DFT results

[r2SCAN+rVV10 with HSE06 band edges] Ba2OSe [Pmn2_1, orthorhombic], nitrogen substituting for selenium (N_Se), in the growth that favours it most: defect formation energy ΔH_D,q (q = +1, E_F = E_V) = 0.48 eV, defect formation energy ΔH_D,q (q = 0, E_F = E_V) = 1.08 eV, defect formation energy ΔH_D,q (q = -1, E_F = E_V) = 2.60 eV
[r2SCAN+rVV10] CaAu2SnSe4 [I222, orthorhombic]: average Bader volume per Ca atom = 15.7 Å3, average Bader volume per Au atom = 28.0 Å3, average Bader volume per Sn atom = 19.8 Å3, average Bader volume per Se atom = 31.3 Å3
[r²SCAN] AgIrSbO6 [P-31c, trigonal]: density of states at the Fermi level = 0.22 per eV per atom
[r²SCAN] LaCo2Ga2 [I4/mmm]: CIE 1976 lightness = 78, a* value = 4, yellowness (b*) = 10, C*_ab = 10
[HSE06] LaGdZn2Sb2O2 [P4mm, tetragonal]: computed band-gap energy = 0.8 eV
[r²SCAN] Au2ZnSn [Pmmn, orthorhombic]: Au 5d partial density of states at the Fermi level per eV per Au atom = 0.084, Zn 3d partial density of states at the Fermi level per eV per Zn atom = 0.006, Sn 5s partial density of states at the Fermi level per eV per Sn atom = 0.074, Sn 5p partial density of states at the Fermi level per eV per Sn atom = 0.53
[HSE06 + SOC] ZrGeTe4 [Cmc2_1, orthorhombic], holes: S (900 K, doping 1e+18 cm⁻³) = 118 μV K⁻¹, S (900 K, doping 1e+19 cm⁻³) = 357 μV K⁻¹, S (900 K, doping 1e+20 cm⁻³) = 211 μV K⁻¹, S (900 K, doping 1e+21 cm⁻³) = 82 μV K⁻¹
[HSE06] NH4VO3 [Pbcm, orthorhombic]: computed direct band gap = 4.78 eV, computed SOC-corrected band gap = 4.70 eV
[r2SCAN + SOC] silver(I) nitrite [Imm2, orthorhombic] (remark: The undoped crystal's own electrons and holes change the coefficient by 10 μV/K or more up to 10¹⁸ per cm³ at 900 K, and the second set's often at heavier doping and lower temperature too. Those values hang on the gap, and on giving electrons and holes the same relaxation time. r2SCAN usually makes a gap too narrow. HSE06 gives these bands a gap of 2.65 eV): Seebeck coefficient S (undoped, DOS scattering, 900 K) = 56 μV K⁻¹
[r²SCAN] Y3Rh4Ge4 [Immm]: real permittivity ε′ at 633 nm = -0.77, absorptive part ε_2 of the complex permittivity for 633 nm light = 18
[HISS] CaLu2Au3 [P4/mmm]: electronic density of states near the Fermi level (within about 0.2 eV) = 0.465 states/eV per atom
[HSE06] CuHgO2 [I4_1/a, tetragonal]: HSE06 mean altermagnetic band splitting = 0.083 eV
[PET-OMAD-S+D3(BJ) (machine-learned potential)] HfTeSe4 [P2/m, monoclinic]: cell volume per atom = 24 Å^3/atom
[r²SCAN] ScFe2 [Fd-3m, cubic]: reflectance at a wavelength of 450 nm = 53 %, reflectance at a wavelength of 550 nm = 58 %, reflectance at a wavelength of 633 nm = 61 %, reflectance at a wavelength of 650 nm = 61 %
[r2SCAN+rVV10] BaSrCu [Pm, monoclinic]: total magnetic moment per atom = 0.0 μ_B/atom
[r2SCAN+U] tungsten(IV) oxide [C2/c, monoclinic]: total magnetic moment per atom = 0.7 μ_B/atom
[HSE06] HfZr2AlN [Cmcm, orthorhombic]: formation energy = -1.1 eV atom⁻¹
[MS2] Sn2GeTe3 [Immm, orthorhombic]: computed band-gap energy = 0.0 eV
[r²SCAN] ScGe3 [Cmcm, orthorhombic]: interband contribution to ε_2 at 3 eV = 18, interband contribution to ε_2 at 5 eV = 9.1
[r²SCAN] AgBiOSe [P4/nmm]: conduction-band effective mass parallel to the ab plane = 0.18 m_0, effective electron mass in the c direction = 0.37 m_0
[r²SCAN] RbSc2Hf5N8 [P63/mmc]: density ρ = 9.75 g/cc, signed distance to the hull of all other phases (positive above) = 15 meV atom⁻¹, E_coh = 6.80 eV atom⁻¹, N(E_F) = 0.19 per eV per atom
[r²SCAN] YCu3S3 [P-31m]: 4d orbital population per Y atom (occupied states) = 2.0, 3d orbital population per Cu atom (occupied states) = 9.7, band center ε_3d − E_VBM of occupied Cu states = -2.35 eV, 3p orbital population per S atom (occupied states) = 4.9, band center ε_3p − E_VBM of occupied S states = -4.35 eV
[r²SCAN] polar lithium osmate: linear pressure coefficient of E_g = -6.3 meV/GPa, computed V(dE_g/dV) = 1.07 eV, computed slope of the minimum direct gap vs. ln(V/V_0) = 0.43 eV, log-log slope of magnetic moment versus volume = 0.50, bulk modulus B = 171 GPa
[r²SCAN] SrGa3Al [I4mm, tetragonal]: absorption cross section per unit volume of a small sphere in water from 400 to 700 nm = 10 μm²/μm³, absorption cross section per unit volume of a small sphere in water from 700 to 1350 nm = 4.4 μm²/μm³
[r2SCAN+U] Mg2CrTaO6 [P21/m]: formation energy = -2.9 eV atom⁻¹
[r²SCAN] Sr5Pd2In [I4/mcm, tetragonal]: stiffness matrix element C11 = 44.3 GPa, stiffness matrix element C12 = 27.6 GPa, stiffness matrix element C13 = 19.7 GPa, stiffness matrix element C33 = 45.9 GPa, stiffness matrix element C44 = 19.3 GPa, stiffness matrix element C66 = 21.1 GPa
[r2SCAN shifted to the HSE06 gap] Ba2SrF8 [C2/m, monoclinic]: computed energy difference ΔE (absorption onset minus band gap) = 0.08 eV, energy at which direct absorption first reaches 10 per micrometre = 3.22 eV, absorption coefficient at 589 nm from direct transitions = 0.00 per μm, ideal solar conversion efficiency of a 0.5 micron thick PV cell without phonon-assisted absorption = 4.1 %
[r²SCAN] EuMoO4F [P21/c], at 300 K: lattice component of thermal conductivity (κ_l) = 2.2 W/mK, isotope-pure lattice thermal conductivity (LTC) = 2.2 W/mK, lattice thermal conductivity at a grain size of 100 nm = 1.7 W/mK, lattice thermal diffusivity = 1.0 mm²/s, isochoric heat capacity per unit volume = 2.21 MJ/(m³ K), heat-capacity-weighted anharmonic linewidth-to-frequency ratio in percent = 3.2
[r2SCAN+rVV10] W2MoSe6 [P3m1, trigonal]: zz component of the Mo electric-field-gradient tensor in its principal axis system = -7.01 ×10²¹ V/m², quadrupole asymmetry parameter for molybdenum = 0.00, absolute value of eQV_zz/h at the molybdenum nucleus = 3.73 MHz, highest-frequency Mo NQR line = 1.12 MHz
[r2SCAN+rVV10] Ba2BiTe4 [C2/m, monoclinic]: average Bader volume per Ba atom = 28.9 Å3, average Bader volume per Bi atom = 27.1 Å3, average Bader volume per Te atom = 43.6 Å3
[r2SCAN+rVV10 with HSE06 band edges] HfSe2(0001) [P-3m1] covered by TaSi2(0001) [P6_422] (remark: this method failed a lab check: a barrier's change between two metals on one substrate): Schottky barrier Φ_n = 0.168 eV, Schottky barrier Φ_p = 0.831 eV
[HSE06] Mg4NiCu [P4/mcc], Li substituting for Mg, 12.5% Li: electronic density of states near the Fermi level (within about 0.4 eV) = 0.289 states/eV per atom